DFT results

Crystal, Symmetry, Case, Method, Remark, Surface electron affinity [eV]
ZnAcAsO(101) surface, P4/nmm, 7.6 Å thick, PBEsol, -, 1.82
NiLa₂Ba₂Te₂O₁₂(011̄2) surface, R3̄, "top layer LaO, then O, from the bulk band edges", HSE06, -, 1.62
natisite-type TiNa₂GeO₅(100) surface, -, "top layer a half-occupied layer of Na, then O, from the bulk band edges", r2SCAN, -, 2.16
Sr₂CoB₂O₆(112̄) surface, C2/m, "top layer O, then O and Sr, from the bulk band edges", r²SCAN+U, -, 1.59
Ba3V4O13, C2/c, "(20-1) surface, ending in O over O and VO3, from the bulk band edges", r2SCAN, -, 4.40
Mg3N2, Ia-3, "(110) surface, ending in Mg2N over Mg2N2, from the bulk band edges", HSE06, -, 2.17
Ag₂NaAsO₄(100) surface, I4̄2m, 7.4 Å thick, r2SCAN, -, 5.13
La2MgTe4, I-42d, "(110) surface, ending in half a plane of Mg over LaTe, from the bulk band edges", HSE06, -, 3.20
TaFeBa₂O₆(100) surface, Fm3̄m, "top layer a half-occupied layer of Ba₂O₂, then FeTaO₄, from the bulk band edges", r²SCAN+U, -, 1.56
CuBSeS(011) surface, I2₁2₁2₁, "top layer S, then B, from the bulk band edges", r2SCAN, -, 3.68
Nb₄SrBaO₁₂(211) surface, P4/mmm, "top layer a half-occupied layer of O, then 2 Nb, from the bulk band edges", HSE06, -, 4.68
LiB₆C(011) surface, Amm2, "top layer B, then 2 B and Li, from the bulk band edges", r2SCAN, -, 4.32
KYO2, P63/mmc, "(11-20) surface, 3.4 Å film", PBEsol, -, 1.33
Co₂MgS₄(111) surface, Fd3̄m, "top layer a half-occupied layer of Co, then Mg, from the bulk band edges", r2SCAN, -, 3.25
stannite GaZn₂CuS₄(001) surface, -, "top layer a half-occupied layer of Zn, then 2 S, from the bulk band edges", HSE06, -, 3.01
AgInP2O7, P21/c, "(100) surface, ending in O over O and P, from the bulk band edges", r2SCAN, -, 4.25
LaSe₂(001) surface, P2₁/c, "top layer LaSe₂, then LaSe₂, LaSe₂, LaSe₂ and LaSe, from the bulk band edges", HSE06, -, 3.81
MnCa₃N₃(010) surface, Cmcm, "top layer Ca, then 2 Ca, from the bulk band edges", HSE06, "The ionisation energy lies outside the usual range, so it may be wrong", 0.97
Al₂PAs(112̄0) surface, P6̄m2, 9.1 Å thick, r2SCAN, -, 3.92
β-MoZnO₄(001) surface, -, 9.7 Å thick, r²SCAN+rVV10, -, 5.00
TaCaO₂N(110) surface, Pmc2₁, "top layer O (out of Ca₂ON), then Ta, ON, Ca₂N (out of Ca₂ON) and O, from the bulk band edges", r2SCAN, -, 1.87
Ga₂Te₅(100) surface, I4/m, "top layer Te, then Te and Ga₂Te, from the bulk band edges", r²SCAN+rVV10, -, 4.57
SnBeAg₂S₄(100) surface, I4̄, "top layer S, then S, from the bulk band edges", HSE06, -, 5.19
ZnCdTeSe(011̄8) surface, R3m, "top layer CdSe, then ZnTe, from the bulk band edges", r²SCAN+rVV10, -, 4.52